Calculated properties

r²SCAN+rVV10 with HSE06 band edges predicts that the 2D heterostructure ZrSe2/W0.5Mo0.5Te2 (remark: unreliable, as it has next to no gap; this method failed a lab check: barrier for holes) has a band offset VBM(Mo0.5W0.5Te2) − VBM(ZrSe2) of 0.924 eV.
r²SCAN+rVV10 with HSE06 band edges predicts that the 2D heterostructure LaOI/SnS2 (remark: this method failed a lab check: barrier for holes) has a band offset VBM(SnS2) − VBM(LaOI) of -0.397 eV.
r²SCAN+rVV10 with HSE06 band edges gives the 2D heterostructure InOBr/In2Se3-oct (remark: this method failed a lab check: barrier for holes) a band offset VBM(In2Se3-oct) − VBM(InOBr) of 1.06 eV.